Calculated properties

DFT-r2SCAN predicts that Am<sub>3</sub>NbO<sub>6</sub> in P2<sub>1</sub>/c, monoclinic has a calculated least direct gap of 0.28 eV and a calculated band gap with spin-orbit coupling of 0.07 eV.

DFT-r2SCAN gives Sc<sub>2</sub>FeAl<sub>3</sub> in R-3m, rhombohedral a mean interband ε2 from 800 to 2500 nm of 26.

MACE-MPA-0 (machine-learned potential) predicts that Ti<sub>5</sub>WFe<sub>4</sub> in P4/mmm, tetragonal (P = 4 GPa) has an elastic constant C44 of 80.66 GPa, a Poisson's ratio (Hill average) of 0.326, a longitudinal speed of sound in a polycrystal of 6.228 km/s, a transverse speed of sound in a polycrystal of 3.167 km/s and an elastic Debye temperature of 445.6 K.

r2SCAN with HSE06 band edges predicts that a VNi<sub>2</sub>Ga/O-terminated diamond(001) Schottky contact (remark: this method failed its lab check) has an electron barrier of 3.05 eV and a hole barrier of 2.25 eV.

r2SCAN+rVV10 gives ZrCl<sub>3</sub> in C2/m, monoclinic a mean on site force constant (Zr) of 232 N/m and a mean on site force constant (Cl) of 91 N/m.

DFT-r2SCAN gives Sc<sub>4</sub>V<sub>2</sub>Zn<sub>3</sub>C<sub>3</sub> in C2/c, monoclinic an energy of formation of -0.50 eV per atom.

MACE-MPA-0+D3(BJ) (machine-learned potential) gives Pb2Y2ZnW2O12 in R-3 a volume of 12.9 Å³ per atom.

r2SCAN + SOC gives holes in YAgSeS in P21 a highest power factor over relaxation time (300 K) of 3.0 ×10¹⁰ W/(m K² s), a highest power factor over relaxation time (600 K) of 13 ×10¹⁰ W/(m K² s) and a highest power factor over relaxation time (900 K) of 30 ×10¹⁰ W/(m K² s).